Calculated properties

When cubic Ca3SnO(110) with a hexagonal Zr5Al3C(10-10) overlayer is calculated with r²SCAN+rVV10 (remark: this method failed a lab check: work of separation), the work per unit area to separate the interface into two free surfaces is 1.36 J/m2.
We ran r²SCAN+rVV10 on Pnma Sb2Se3(100) on Pbcn CaB2O4(001) and found that its work per unit area to separate the interface into two free surfaces is 0.23 J/m2, its shortest film–substrate distance is 2.79 angstrom and its potential step due to the interface dipole is 0.15 eV.
When hexagonal cadmium selenide (10-10) with a cubic strontium chloride (111) overlayer is calculated with r²SCAN+rVV10, the work per unit area to separate the interface into two free surfaces is 0.277 J/m2, the shortest film–substrate distance is 2.72 angstrom and the potential step due to the interface dipole is -0.396 eV.
We ran r²SCAN+rVV10 on F-43m HoNiSb(110) on Fm-3m PbSe(110) and found that its work per unit area to separate the interface into two free surfaces is 2.03 J/m2 and its shortest film–substrate distance is 2.50 angstrom.
We ran r²SCAN+rVV10 on rhombohedral calcium cyanamide (01-12) with a cubic TmMg(110) overlayer (remark: this method failed a lab check: work of separation) and found that its work per unit area to separate the interface into two free surfaces is 1.12 J/m2.
When matlockite-type calcium hydride bromide (001) with a hexagonal molybdenum disulfide (0001) overlayer is calculated with r²SCAN+rVV10, the work per unit area to separate the interface into two free surfaces is 0.241 J/m2, the shortest film–substrate distance is 3.62 angstrom and the potential step due to the interface dipole is 0.0748 eV.
We ran r²SCAN+rVV10 on tetragonal CsAgO(110) with a tetragonal niobium tetratelluride (110) overlayer (remark: this method failed a lab check: work of separation) and found that its work per unit area to separate the interface into two free surfaces is 0.17 J/m2.
We ran r²SCAN+rVV10 on trigonal thulium oxysulfide (0001) with a zinc-blende boron nitride (110) overlayer and found that its work per unit area to separate the interface into two free surfaces is 0.998 J/m2, its shortest film–substrate distance is 1.48 angstrom and its potential step due to the interface dipole is 1.38 eV.
When P4/mmm BaNb7O9(001) on Pnma P2O5(100) is calculated with r²SCAN+rVV10 (remark: this method failed a lab check: work of separation), the work per unit area to separate the interface into two free surfaces is 1.01 J/m2.
When hexagonal Nb3Te4(10-10) with a cubic SrHg(100) overlayer is calculated with r²SCAN+rVV10, the work per unit area to separate the interface into two free surfaces is 1.21 J/m2, the shortest film–substrate distance is 3.13 angstrom and the work function difference (SrHg minus Nb3Te4) is -1.85 eV.
When hexagonal molybdenum ditelluride (0001) with a rhombohedral NaScO2(10-14) overlayer, lattice match 2 is calculated with r²SCAN+rVV10, the work per unit area to separate the interface into two free surfaces is 0.391 J/m2, the shortest film–substrate distance is 3.21 angstrom and the potential step due to the interface dipole is -0.276 eV.
When orthorhombic cobalt sulfarsenide (010) with an orthorhombic antimony selenide (100) overlayer is calculated with r²SCAN+rVV10, the work per unit area to separate the interface into two free surfaces is 0.44 J/m2, the shortest film–substrate distance is 2.49 angstrom and the potential step due to the interface dipole is -0.51 eV.
We ran r²SCAN+rVV10 on I4/mmm In(101) on Pm-3m LaZn(111), fit 3 and found that its work per unit area to separate the interface into two free surfaces is 1.99 J/m2, its shortest film–substrate distance is 2.91 angstrom and its work function difference (In minus LaZn) is 1.49 eV.
We ran r²SCAN+rVV10 on cubic barium telluride (100) with a 3C-Ag(111) overlayer (remark: this method failed a lab check: work of separation) and found that its work per unit area to separate the interface into two free surfaces is 0.792 J/m2.
When orthorhombic InGaN2(010) [wurtzite (10-10)] with a delafossite PtCoO2(0001) overlayer is calculated with r²SCAN+rVV10 (remark: this method failed a lab check: work of separation), the work per unit area to separate the interface into two free surfaces is 3.63 J/m2.
When triclinic HZO(001) [baddeleyite (001)] with a Co2Si-type dinickel germanide (100) overlayer is calculated with r²SCAN+rVV10 (remark: this method failed a lab check: work of separation), the work per unit area to separate the interface into two free surfaces is 1.27 J/m2.
When Pbam PbZrO3(001) on Fd-3m Ge(110) is calculated with r²SCAN+rVV10, the work per unit area to separate the interface into two free surfaces is 0.921 J/m2, the shortest film–substrate distance is 1.88 angstrom and the potential step due to the interface dipole is -1.43 eV.
We ran r²SCAN+rVV10 on I-42d CdSnP2(110) on Fddd Ag2SeO4(011) and found that its work per unit area to separate the interface into two free surfaces is 1.09 J/m2, its shortest film–substrate distance is 2.13 angstrom and its potential step due to the interface dipole is -0.129 eV.
We ran r²SCAN+rVV10 on triclinic In4Sn3O12(100) with a CaF2-type nickel disilicide (110) overlayer (remark: this method failed a lab check: work of separation) and found that its work per unit area to separate the interface into two free surfaces is 1.34 J/m2.
We ran r²SCAN+rVV10 on trigonal CaZn2As2(0001) with a monoclinic zirconium triselenide (001) overlayer and found that its work per unit area to separate the interface into two free surfaces is 0.606 J/m2, its shortest film–substrate distance is 2.63 angstrom and its potential step due to the interface dipole is 0.464 eV.
We ran r²SCAN+rVV10 on antiferroelectric lead zirconate (011) with a trigonal germanium dioxide (10-10) overlayer and found that its work per unit area to separate the interface into two free surfaces is 1.92 J/m2, its shortest film–substrate distance is 1.72 angstrom and its potential step due to the interface dipole is 1.07 eV.
We ran r²SCAN+rVV10 on tetragonal Sr4As2O(001) with a monoclinic HZO(001) [ferroelectric hafnia (100)] overlayer and found that its work per unit area to separate the interface into two free surfaces is 1.28 J/m2, its shortest film–substrate distance is 2.50 angstrom and its potential step due to the interface dipole is 1.54 eV.
We ran r²SCAN+rVV10 on rhombohedral KTbS2(10-14) with a cubic sodium chloride (100) overlayer and found that its work per unit area to separate the interface into two free surfaces is 0.250 J/m2, its shortest film–substrate distance is 3.00 angstrom and its potential step due to the interface dipole is -0.414 eV.
We ran r²SCAN+rVV10 on cubic barium stannate (110) with a monoclinic SrBiO3(010) overlayer and found that its work per unit area to separate the interface into two free surfaces is 2.47 J/m2, its shortest film–substrate distance is 2.04 angstrom and its potential step due to the interface dipole is -0.500 eV.
When hexagonal hafnium(0001) with a CsCl-type YbPd(111) overlayer is calculated with r²SCAN+rVV10, the work per unit area to separate the interface into two free surfaces is 3.40 J/m2 and the shortest film–substrate distance is 2.63 angstrom.
We ran r²SCAN+rVV10 on monoclinic xenon tetrafluoride (10-2) with an orthorhombic lanthanum indate (100) overlayer and found that its work per unit area to separate the interface into two free surfaces is 1.65 J/m2, its shortest film–substrate distance is 1.97 angstrom and its potential step due to the interface dipole is -1.82 eV.
We ran r²SCAN+rVV10 on monoclinic tantalum oxynitride (111) with an orthorhombic antimony selenide (100) overlayer and found that its work per unit area to separate the interface into two free surfaces is 0.435 J/m2, its shortest film–substrate distance is 2.35 angstrom and its potential step due to the interface dipole is -0.443 eV.
When Fm-3m Yb(100) on I41/a BaMoO4(001) is calculated with r²SCAN+rVV10 (remark: this method failed a lab check: work of separation), the work per unit area to separate the interface into two free surfaces is 1.86 J/m2.
We ran r²SCAN+rVV10 on hexagonal molybdenum phosphide (10-11) with a hexagonal cobalt(0001) overlayer and found that its work per unit area to separate the interface into two free surfaces is 4.08 J/m2, its shortest film–substrate distance is 2.31 angstrom and its work function difference (Co minus MoP) is 0.741 eV.
We ran r²SCAN+rVV10 on Fd-3m PrMg2(110) on Im-3m Li(110) and found that its work per unit area to separate the interface into two free surfaces is 1.40 J/m2, its shortest film–substrate distance is 3.01 angstrom and its work function difference (PrMg2 minus Li) is 0.00761 eV.
When tetragonal magnesium fluoride (101) with a tetragonal K2HgO2(110) overlayer is calculated with r²SCAN+rVV10, the work per unit area to separate the interface into two free surfaces is 0.741 J/m2, the shortest film–substrate distance is 2.19 angstrom and the potential step due to the interface dipole is -2.16 eV.
We ran r²SCAN+rVV10 on trigonal silver subfluoride (01-11) with a hexagonal vanadium phosphide (10-10) overlayer and found that its work per unit area to separate the interface into two free surfaces is 1.71 J/m2, its shortest film–substrate distance is 2.04 angstrom and its work function difference (VP minus Ag2F) is 0.241 eV.